formula & space group & system & functional & E$_{strained}$ − E$_{unstrained}$ [meV per atom] & mean in-plane stress (negative in compression) [GPa] \\
\hline
HgCd$_2$S$_2$Se & P3m1, No. 156 & -0.8% isotropic strain within the (0001) plane & DFT (PBEsol) & 1.101 & -0.760 \\